Crystal & Symmetry & Functional & Remark & Result \\
\hline
Ni$_3$FeB$_2$ & Fmm2, #42 & PBEsol & not the ground state & volume of the conventional unit cell (24 atoms) 204.9 Å³ \\
t-elemental selenium & - & r2SCAN+D3(BJ) & doubtful: it relaxed to a cell whose proportions differ from the given one's by over 8% & cell volume V 81.36 Å³; number of atoms in the cell 3; volume per atom 27.12 Å³ \\
NiFeMn & I4mm, #107 & MEAM (force field) & - & volume of the conventional unit cell (6 atoms) 70.65 Å³ \\
SrIr2In9 & P6/mmm & r2SCAN & - & conventional cell volume 293.8 Å³; number of formula units Z 1 \\
SnPbMg$_2$Se$_4$ & P2/m, #10 & PET-OMat-S (machine-learned potential) & - & unit cell volume 199.8 Å³; number of atoms in the cell 8 \\
FeTaO$_4$ (iron orthotantalate) & P2/c, #13 & r2SCAN & - & unit cell volume (Z = 2) 131.1 Å³ \\
B2 osmium monosilicide & - & r2SCAN & - & cell volume (2 atoms) 25.30 Å³ \\
ZnGeO3 & Amm2 & r2SCAN & - & unit cell volume (Z = 2) 142.7 Å³ \\